We ran PBEsol on CdZn3S3Se (R3m) and found that its unit cell volume (hexagonal axes) is 511.1 Å³ and its number of atoms in the cell is 24.
We ran PBEsol on MoSiC2 (P-4m2) and found that its volume of the conventional unit cell is 46.42 Å³, its number of formula units Z is 1 and its volume per atom is 11.61 Å³.
We ran r2SCAN+rVV10 on C15H22N2 (P2_1) and found that its volume of the conventional unit cell (Z = 2) is 656.0 Å³.
We ran LDA on K2SeS (P63mc) and found that its cell volume is 230.0 Å³ and its number of atoms in the cell is 8.